Calculated properties

## Mg2ZnS3 (space group Cc, #9), temperature: 300
HSE06 results
lattice part of the thermal conductivity parallel to c at 300 K (Boltzmann transport theory, HSE06 hybrid DFT): 13.71 W m⁻¹ K⁻¹